Computed values

AgInHfS4 (space group Imma), valence-band holes | HSE06+SOC | Seebeck coefficient at 900 K (doping 1e+18 per cm³): 766 μV/K | Seebeck coefficient at 900 K (doping 1e+19 per cm³): 568 μV/K | Seebeck coefficient at 900 K (doping 1e+20 per cm³): 372 μV/K | Seebeck coefficient at 900 K (doping 1e+21 per cm³): 183 μV/K
AlGe (space group Cmc21) | r2SCAN | mean interband ε2 from 800 to 2500 nm: 3.3
tetragonal SrWO4, O-site vacancy | r2SCAN with HSE06 band edges (remark: further charges may be stable) | emission width at 300 K (hole capture at charge 0): 0.58 eV
Zn(0001)/InTaO4(010) (wolframite type) interface | r2SCAN+rVV10 with HSE06 band edges | electron barrier: 1.65 eV
L12 Cu3Al (space group Pm-3m) | r2SCAN | phonon energy below which half of the resistivity at 77 K lies: 15 meV
pyrochlore Y2Ge2O7 (space group Fd-3m), at 600 K | r2SCAN | frequency below which heat is carried in 100 nm grains (50%): 88 cm-1 | frequency below which heat is carried in 100 nm grains (90%): 341 cm-1
Ti2MnCoRh2Ga2(101) surface (space group P-4m2), terminated by half a layer of MnCo over 2 Ti | r2SCAN | work function: 3.88 eV
Pnma SnSe(100) on Fm-3m Na2Se(111) | r2SCAN+rVV10 | work of separation: 0.353 J/m² | shortest distance across: 3.08 Å | interface dipole: 0.914 eV
C2/m In2Ge2O7(010) on P42/nmc HfO2(001) | r2SCAN+rVV10 | work of separation: 1.73 J/m² | shortest distance across: 2.07 Å | interface dipole: -0.680 eV
LaMgAg (space group P-62m) | r2SCAN | electrons per atom (filled shells, La 5d): 2.5 | band centre from the Fermi level (filled shells, La 5d): -1.53 eV | electrons per atom (filled shells, La 4f): 0.1 | band centre from the Fermi level (filled shells, La 4f): -1.19 eV | electrons per atom (filled shells, Ag 4d): 9.8 | band centre from the Fermi level (filled shells, Ag 4d): -5.29 eV
Ca2AsPS6 (space group R3), (0001) in-plane biaxial strain of -1% | LDA | theoretical smallest direct gap: 2.265 eV
U(BH4)3 (space group Fm-3c) | r2SCAN | theoretical least direct gap: 1.38 eV | theoretical band gap with spin-orbit coupling: 1.10 eV
EuNi2P2 (space group I4/mmm), Eu-151 Mossbauer data | r2SCAN | isomer shift against EuF3 (Eu): -6.8 mm/s | quadrupole coupling (Eu): -2.21 mm/s | field gradient Vzz (Eu): -1.76 ×10²¹ V/m² | field gradient's asymmetry (Eu): 0.00
NaInPaCl6 (space group P-31c) | r2SCAN+rVV10 | electron mass (in the ab plane): 31 m_e
Na3YBi2S6 (space group C2/m) | r2SCAN | electron density of states mass: 1.5 m_e | effective density of conduction states at 300 K: 4.5e+19 per cm³ | distance to the next conduction band: 0.80 eV | hole mass: 0.70 m_e | hole density of states mass: 1.3 m_e | effective density of valence states at 300 K: 3.6e+19 per cm³
CaZnO2 (space group Pna21), Al on Zn's site | r2SCAN with HSE06 band edges | transition level above valence band (+1/0): 3.77 eV | transition level below conduction band (+1/0): 0.07 eV